## monoclinic WTa35N18 (space group Cm)
r2SCAN results
total magnetic moment: 0.00 μB per formula unit

## orthorhombic IrHfH (space group Cmcm)
r2SCAN results
total magnetic moment: 0.00 μB per formula unit

## CuAu-I AlGaAs2
HSE06 results
total magnetic moment: 0.00 μB per formula unit

## Co2Cu (space group I4/mmm)
PBE results
remark: another spin order may be lower
total magnetic moment: 3.17 μB per formula unit

## tetragonal CoLaPS (space group P4/nmm)
PBEsol results
total magnetic moment: 0.37 μB per formula unit

## triclinic MnTl3Cl6 (space group P-1)
r2SCAN+U+rVV10 results
total magnetic moment: 0.00 μB per formula unit

## trigonal BiLi3N2 (space group P-3m1)
r2SCAN results
total magnetic moment: 0.00 μB per formula unit

## hexagonal Co3Ir3CrV (space group P-6m2)
optB88-vdW results
remark: doubtful; another spin order may be lower
total magnetic moment: 1.2 μB per formula unit

## monoclinic Mo3V3C5 (space group Cm)
r2SCAN results
total magnetic moment: 0.00 μB per formula unit

## cubic GaTlNa2 (space group F-43m)
r2SCAN results
total magnetic moment: 0.00 μB per formula unit

## YCuZnAs2 (space group P3m1)
r2SCAN results
total magnetic moment: 0.00 μB per formula unit

## monoclinic Mo2HfO5 (space group C2/m)
r2SCAN results
total magnetic moment: 0.00 μB per formula unit